First-principles data

Rb2SeCl4IBr (I4mm), -1.2% biaxial strain in the (110) plane / DFT (r2SCAN) / ε$_∞$ (isotropic average): 3.927 / orientationally averaged refractive index in the long-wavelength limit: 1.982
hexagonal Ba$_3$Na$_3$P$_2$Sb (P$\bar{6}$2m, no. 189) / DFT-PBEsol (remark: doubtful) / ε$_∞$ (isotropic average): 9.301 / orientationally averaged refractive index in the long-wavelength limit: 3.050
trigonal S$_3$SiTl (P$\bar{3}$1m, no. 162) / SOGGA (remark: doubtful) / ε$_∞$ (isotropic average): 9.828 / orientationally averaged refractive index in the long-wavelength limit: 3.135
monoclinic CaKO$_4$PbRb (P2/m, no. 10) / DFT-PBEsol (remark: doubtful) / ε$_∞$ (isotropic average): 4.300 / orientationally averaged refractive index in the long-wavelength limit: 2.074